Simulation summary

At the r2SCAN meta-GGA level, Ti6CrGa5 (space group Immm) shows a Ti 3d projected DOS at the Fermi level (states/eV per Ti atom) of 0.81, a Cr 3d projected DOS at the Fermi level (states/eV per Cr atom) of 0.61, a Ga 4s projected DOS at the Fermi level (states/eV per Ga atom) of 0.010 and a Ga 4p projected DOS at the Fermi level (states/eV per Ga atom) of 0.11.
At the r2SCAN meta-GGA level, LaPd2Al3 (space group P6/mmm) shows a ΔE_f of -0.88 eV per atom.
According to DFT-LDA, LaSi3 (space group Pm-3m) has a DOS within ~0.4 eV of E_F of 0.524 states/eV per atom, a Voigt–Reuss–Hill shear modulus of 56.91 GPa, a VRH Young's modulus of 140.4 GPa, a C11 of 152.2 GPa, a C12 of 55.09 GPa and a C13 of 58.18 GPa.
According to r2SCAN meta-GGA, rubidium silicide (RbSi) (space group P-43n) has a K_0 of 16 GPa.
At the HSE06 hybrid DFT level, CuBe2AlSe4 (space group I-4) (temperature: 300) shows a HSE06 lattice thermal conductivity κ_lat in the c direction at room temperature from the phonon Boltzmann equation of 14.51 W/mK.
At the r²SCAN+rVV10 level, PdSiS3 (space group C2/m) shows a V/N of 20.7 A^3/atom.
According to r2SCAN meta-GGA, Zn8(NH2)8ClF7 (space group P1) has a ΔE_f of -1.01 eV per atom.
At the HSE06 hybrid DFT level, S on O's site next to a vacancy of Hf in monoclinic HfO2 (space group P21/c) (remark: the host may rearrange around S_O–v_Hf(+4); S_O–v_Hf can rearrange into a lower defect) shows a metastable (3+/4+) defect level above the top of the valence band of 3.99 eV and a metastable (3+/4+) defect level below the bottom of the conduction band of 1.70 eV.